DFT results

Calculations on FeCuSi (Cmcm) (at 16 gigapascals) with PBEsol yield a volume of 10.3 Å³ per atom. Calculations on holes in BaGeB2Se6 (P1) with HSE06+SOC yield a Seebeck coefficient at 300 K (doping 1e+18 per cm³) of 525 μV/K, a Seebeck coefficient at 300 K (doping 1e+19 per cm³) of 333 μV/K, a Seebeck coefficient at 300 K (doping 1e+20 per cm³) of 176 μV/K and a Seebeck coefficient at 300 K (doping 1e+21 per cm³) of 82 μV/K. Calculations on a (001) slab of Ba2IrO5 (Pnma) (Ba-terminated, with O beneath, from the bulk band edges) with r2SCAN yield a surface electron affinity of 2.63 eV. With r2SCAN+rVV10, we obtain for BiRh2Te3 (P-3m1) a mean Bader charge (Bi) of 0.64 e, a mean Bader charge (Rh) of -0.33 e and a mean Bader charge (Te) of 0.00 e. With r2SCAN, we obtain for rutile NbO2 (P42/mnm) (at 2.5 GPa) a lattice constant a of 4.929 Å, a lattice constant c of 2.880 Å, a density of 5.929 g/cm³, a mean distance to the nearest neighbour of 1.999 Å and a mean distance from the Nb site to its 6 nearest neighbours of 2.046 Å. Experimentally, NbO2 (C4 (rutile type), P42/mnm) at ambient pressure has a = 4.82, c = 2.98 Å. Experimentally, NbO2 (rutile type, P42/mnm) at ambient pressure has a density of 5.9 g/cm³. With PET-OMAD-S (machine-learned potential), we obtain for B3 MgTe (under uniaxial strain of +1% in the [110] direction) a mean lattice thermal conductivity at 300 K of 9.854 W/(m K) and a mean lattice thermal conductivity at 300 K with a single isotope of each element of 10.16 W/(m K). Calculations on K2LaYO4 (P2/m) with WC yield a volume of 16.9 Å³ per atom. With PBEsol, we obtain for Ti3Si4C7 (R3m) an energy of formation of -0.14 eV per atom. With r2SCAN+rVV10, we obtain for K3AuI (P2_1/m) a states at the Fermi level per eV per atom of its element (Au 5d) of 0.010 and a states at the Fermi level per eV per atom of its element (I 5p) of 0.044. With r2SCAN, we obtain for RbRhNp2S4 (Cmcm) a nearest neighbours (Rh–S) of 2.33 Å, a nearest neighbours (Np–S) of 2.73 Å and a nearest neighbours (Rb–S) of 3.21 Å. With r2SCAN, we obtain for TiNbSb (I4/mmm) a field gradient Vzz (Ti) of -3.09 ×10²¹ V/m², a field gradient's asymmetry (Ti) of 0.18, a quadrupole coupling size (Ti) of 18.4 MHz, a highest NQR line (Ti) of 3.94 MHz, a field gradient Vzz (Nb) of -10.0 ×10²¹ V/m² and a field gradient's asymmetry (Nb) of 0.06. With r2SCAN, we obtain for LaSc3Al8 (P3m1) a unscreened plasma energy of free electrons of 3.41 eV, a least unscreened plasma energy over polarisations of 3.30 eV, a lowest plasmon of 14.33 eV, a plasmonic quality −ε1/ε2 at 633 nm of 0.06, a sunlight absorbed by an opaque piece of 39 % and a daylight through a 10 nm film of 17 %. With r2SCAN+rVV10 shifted to the HSE06 gap, we obtain for Cs2SiP2 (Ibam) a theoretical onset above band gap of 0.36 eV, an onset of direct absorption at 10 per μm of 2.95 eV, a direct absorption at 589 nm of 0.00 per μm and an efficiency of an ideal solar cell 0.5 μm thick by direct absorption of 11.4 %. With HSE06, we obtain for La on Pb's site in cerussite (PbCO3) (Pnma) a transition level above valence band (+1/-1) of 3.96 eV and a transition level below conduction band (+1/-1) of 0.66 eV. Calculations on a (101) slab of Mn4Co5Ga (P4/mmm) with r2SCAN yield a work function of 3.91 eV. With r2SCAN and r2SCAN+rVV10, we obtain for HgCd3S4 (P-43m) an electronic permittivity of 6.26, an ionic permittivity of 5.15, a refractive index of 2.50, a birefringence of 0.000, a reflectance below the gap of 0.184 and an electronic polarisability of 30.6 Å³ per formula unit.